First-principles data

At the r2SCAN+U+rVV10 level, Fe2OBr3 (space group C2/m) shows a CBM effective mass of 13.00 m_0. At the DFT-HSE06 level, a missing S atom (V_S) in ordered ZnSe₀.₂₅S₀.₇₅ (space group No. 160) (on the 3a site, fractional coordinates 0, 0, 0.56) (remark: further charges may be stable) shows a (2+/0) transition level above the valence band of 1.25 eV, a (2+/0) transition level below the conduction band of 1.47 eV, a (0/2-) transition level above the valence band of 2.50 eV and a (0/2-) transition level below the conduction band of 0.22 eV. According to r2SCAN+rVV10, Hf2PS2 (space group R-3m) (remark: metallic, and in good metals electrons carry most of the heat) has a Pugh's ductility index (B/G) of 1.58, a longitudinal wave velocity of 3.66 km s⁻¹, a vt of 2.14 km s⁻¹, an average elastic wave velocity vm of 2.37 km s⁻¹, a Debye temperature (ΘD) of 259 K and a minimum lattice thermal conductivity of 0.59 W/m·K. At the DFT-r2SCAN level, Zr₃Pd₂PtZn₃ (space group No. 189) shows an intraband plasma frequency of 3.47 eV, an RMS Fermi velocity of 3.80 ×10⁵ m/s, a ρ0 × λ of 16.4 ×10⁻¹⁶ Ω m², a ħω_p,min of 2.83 eV, a maximum plasma frequency of 4.48 eV and a ρ × λ (best axis) of 10.7 ×10⁻¹⁶ Ω m². According to r2SCAN+rVV10, YScTe2 (space group R3m) has a cell volume per atom of 27.1 A^3/atom. According to DFT-r2SCAN, monoclinic Ba₂BiSbO₆ has a hole effective mass at 2° from the c axis of 0.59 m_0, a hole mass along the b-axis of 0.60 m_0 and a mh at 2° to the (100) plane normal of 2.5 m_0. According to DFT-r2SCAN, BaAuAlGe₂ (space group No. 107) has a N(EF) with SOC of 0.31 per eV per atom. According to r2SCAN+U, Na2TiVO5 (space group Cmc21) has a magnetization M of 0.11 μB/atom. At the DFT-r2SCAN level, BaRu₂O₈ (space group No. 12) shows a magnetic Curie temperature of 83 K, a T_ord (mean field) of 124 K, a paramagnetic Curie temperature θp of 124 K and a spin wave (SW) bandwidth WSW of 106 meV. At the DFT-r2SCAN level, VPt₈ (space group No. 139) shows a reflectivity (450 nm) of 72 %, a reflectivity (550 nm) of 75 %, a reflectivity (633 nm) of 78 % and a reflectivity (650 nm) of 78 %. At the r2SCAN+rVV10 level, In₂SnO₅ (space group No. 60) shows a formation energy per atom of -1.80 eV per atom. According to DFT-HSE06, a Mo-on-Y antisite defect (Mo_Y) in Y₂MoO₃(SeO₃)₃ (space group No. 2) (Wyckoff position 2i (0.2, 0.18, 0.17)) has a (3+/2+) triple donor level above the valence band of 0.88 eV, a (3+/2+) triple donor level below the conduction band of 3.30 eV, a (2+/+) double donor level above the valence band of 1.18 eV, a (2+/+) double donor level below the conduction band of 3.00 eV, a (+/0) donor level above the valence band of 3.10 eV and a (+/0) donor level below the conduction band of 1.09 eV. According to HSE12, Na₂PbCdCl₆ (space group No. 146) (ε_[11̄00] = +0.5%, uniaxial) has a calculated min. direct gap of 5.148 eV. At the r2SCAN+rVV10 level, a neutral missing Te atom (V_Te) in 1T-SiTe₂ (tellurium-rich environment) shows an unrelaxed E_form of 1.21 eV. At the DFT-r2SCAN level, Na₄CdU₃N₈ (space group No. 166) shows an ab-plane hole mass of 0.99 m_0 and a hole effective mass along the c axis of 7.4 m_0. At the HISS level, a (001) slab of Bi₂O₂Se (space group No. 15) (d_slab = 11.5 Å) shows a calculated min. direct gap of 2.936 eV. According to r2SCAN+rVV10, HgCdSnSe₄ (space group No. 82) has an energy above the convex hull of 14 meV per atom, an E_coh per atom of 2.79 eV per atom, a density ρ of 6.29 g/cm³ and a formation energy E_f calculated with spin–orbit coupling (SOC) of -0.458 eV per atom. At the DFT-r2SCAN level, RbNaZn2P2 (space group P-3m1) shows a shear elastic modulus of 30.2 GPa, a Young's modulus of 73.4 GPa, a Poisson's ratio ν of 0.21, a density ρ of 3.64 g/cm³, an incompressibility K of 36.8 GPa and a universal anisotropy index A^U of 1.8. According to DFT-r2SCAN, a (111) slab of YRhGe₂ (space group No. 63) has a vacuum work function of 3.93 eV. At the r2SCAN+rVV10 level, C₈H₄Cl₂S₈ (space group No. 12) shows an unscreened free-carrier plasma energy ħω_p of 0.68 eV, a lowest principal unscreened plasma frequency of 0.37 eV, a lowest volume plasmon energy Ep of 1.63 eV, an energy width of the transparent range above the plasmon of 0.00 eV, a solar absorptance of an opaque sample of 81 % and a visible light transmittance of a 10 nm film of 93 %. According to r2SCAN+rVV10, the cubic TiN(100)/cubic ZnSe₂(100) interface has a closest atomic contact across the interface of 2.50 angstrom and an interface dipole (ID) of -1.40 eV. At the SevenNet-l3i5 (machine-learned potential) level, Zn₂LaAs₂ (space group No. 164) shows a softest optical mode frequency at q = 0 (negative if unstable) of 62.89 cm-1. According to vdW-DF2, Pd2ZrSn (space group Fm-3m) has a formation energy per atom of -0.57 eV per atom. At the DFT-PBEsol level, Al₅N₂PAs₂ (space group No. 160) shows a cell volume per atom of 16.9 A^3/atom. According to r2SCAN+rVV10, amorphous Se₂₀Si₃₀Te₅₀ (remark: a learned potential made the glass; this method failed its lab check; its conductivities tend to be low) has a 600 K thermal conductivity by the Allen-Feldman (AF) method of 0.122 W/m·K. At the r2SCAN+rVV10 level, tsumoite (BiTe) shows an interband imaginary permittivity ε″ at 3 eV of 16 and an interband imaginary permittivity ε″ at 5 eV of 2.2. At the r2SCAN+rVV10 level, ordered La₃AsSe₁.₅S₀.₅ (space group No. 12) (remark: metallic, and in good metals electrons carry most of the heat) shows a Pugh's ductility index (B/G) of 1.82, a longitudinal wave velocity of 4.61 km s⁻¹, a vt of 2.59 km s⁻¹, an average elastic wave velocity vm of 2.89 km s⁻¹, a Debye temperature (ΘD) of 283 K and a minimum lattice thermal conductivity of 0.59 W/m·K. At the r2SCAN+rVV10 level, Ta₂BSe₂ (space group No. 166) shows a cell volume per atom of 17.8 A^3/atom. At the r2SCAN+rVV10 level, the trigonal BaMg₂Sb₂(0001)/trigonal SiO₂(011̄1) interface shows a closest atomic contact across the interface of 1.84 angstrom. At the r2SCAN shifted to the HSE06 gap level, Sc(OH)₃ (space group No. 148) shows a n∞ of 1.70, a high-frequency dielectric constant of 2.88, a n(589 nm) of 1.72, a Δn (long-wavelength limit) of 0.006, a double refraction for 589 nm light of 0.006 and an Abbe value of 54. At the QSGW level, Mg2HgTe3 (space group Cc) shows a calculated energy gap of 2.84 eV. At the DFT-r2SCAN level, ScTiFe₄ (space group No. 216) shows an intraband plasma frequency of 3.58 eV, an RMS Fermi velocity of 4.05 ×10⁵ m/s, a ρ0 × λ of 17.6 ×10⁻¹⁶ Ω m² and a current spin polarisation P of 37 %.